crystal & space group & system & functional & result \\
\hline
MgFe4Sn6 & #121 & - & DFT-r2SCAN & shear modulus G 41.1 GPa; modulus of elasticity 104 GPa; Poisson's ratio ν 0.26; volumetric mass density 7.31 g cm⁻³; bulk modulus 72.2 GPa; universal anisotropy index A^U 0.19 \\
RaLaCoIrO6 & #1 & - & r²SCAN+U & abs(m_spin) on Co (SOC) 2.59 μ_B; abs(m_spin) on Ir (SOC) 0.69 μ_B \\
P4/mmm TiAl(101) on P6_3/mmc Ru(0001) & - & - & r²SCAN+rVV10 & ideal work of separation 5.02 J m⁻²; closest atomic contact across the interface 2.36 Å; work function difference (TiAl minus Ru) -0.720 eV \\
CuCl & Pa-3 & holes & HSE06 + SOC & Seebeck coefficient at 900 K and a carrier concentration of 1e+18 cm⁻³ 824 μV K⁻¹; Seebeck coefficient at 900 K and a carrier concentration of 1e+19 cm⁻³ 626 μV K⁻¹; Seebeck coefficient at 900 K and a carrier concentration of 1e+20 cm⁻³ 428 μV K⁻¹; Seebeck coefficient at 900 K and a carrier concentration of 1e+21 cm⁻³ 233 μV K⁻¹ \\
C12H18Mn3N4O18 & #2 & - & DFT-HSE06 & computed smallest direct gap 2.66 eV \\
chalcopyrite AgAlS2 & - & S_Al center & r²SCAN with HSE06 band edges & zero-phonon line for electron capture in charge state 0 1.72 eV; lattice reorganization energy λ (e⁻ capture, initial q = 0) 0.26 eV; average phonon energy for electron capture in charge state 0 33 meV; emission peak energy for radiative electron capture in charge state 0 1.46 eV; emission FWHM at room temperature for electron capture in charge state 0 0.29 eV \\
ilmenite-type TlSbO3 & - & positive charge carriers (holes) & r²SCAN + SOC & Seebeck coefficient at 600 K and a carrier concentration of 1e+18 cm⁻³ 572 μV K⁻¹; Seebeck coefficient at 600 K and a carrier concentration of 1e+19 cm⁻³ 376 μV K⁻¹; Seebeck coefficient at 600 K and a carrier concentration of 1e+20 cm⁻³ 193 μV K⁻¹; Seebeck coefficient at 600 K and a carrier concentration of 1e+21 cm⁻³ 94 μV K⁻¹ \\
MoFeCo4Al2 & R-3m & - & DFT-PBEsol & computed bandgap 0.00 eV \\
Cs4Sb2O5 & #8 & - & r²SCAN+rVV10 & formation energy from the elements -1.70 eV per atom \\
Cs2TiSe4 & #12 & - & r²SCAN+rVV10 & energy spacing of the two uppermost valence bands 0.07 eV \\
Ag8Cd15Ga8SnS32 & #1 & - & r²SCANh & formation energy from the elements -0.73 eV per atom \\
MgCdZn2Se4 & I-42m & - & DFT-r2SCAN & Kurtz–Perry effective second-harmonic generation coefficient dKP 13.7 pm/V; max. d_SHG (all polarizations parallel) 18.7 pm/V; Miller coefficient 0.126 pm/V \\
Cu2CdIn2Se5 & #8 & - & SevenNet-l3i5 (machine-learned potential) & mean atomic volume 26.3 A^3/atom \\
YAl11 & #141 & - & DFT-r2SCAN & DOS(EF) 0.41 per eV per atom \\
CrTeS4 & #10 & - & r²SCAN+rVV10 & electric field gradient Vzz at Cr 0.94 ×10²¹ V/m²; quadrupole asymmetry parameter for chromium 0.04; absolute value of eQV_zz/h at the chromium nucleus 3.42 MHz; highest-frequency Cr NQR line 1.71 MHz; electric field gradient Vzz at Te -5.78 ×10²¹ V/m²; quadrupole asymmetry parameter for tellurium 0.79 \\
CdTe0.25S0.75 & #186 & statistically disordered mixed crystal & r²SCAN+rVV10 & formation energy from the elements -0.70 eV per atom \\